Compound & Space group & Theory & Result \\
\hline
RhNiMgSc & #216 & r²SCAN & closest Mg–Ni contact distance 2.70 angstrom; closest Sc–Ni contact distance 2.70 angstrom; closest Sc–Rh contact distance 2.70 angstrom \\
Rh$_6$CoV$_2$ & #69 & r²SCAN & closest V–Rh contact distance 2.49 angstrom; closest Co–Rh contact distance 2.57 angstrom \\
GdKFr$_2$Br$_6$ & #225 & r2SCAN+rVV10 & closest Gd–Br contact distance 2.79 angstrom; closest K–Br contact distance 3.06 angstrom; closest Fr–Br contact distance 4.14 angstrom \\
AlAuTa$_2$ & #139 & r²SCAN & closest Au–Al contact distance 2.77 angstrom; nearest-neighbour Ta–Ta distance 2.77 angstrom \\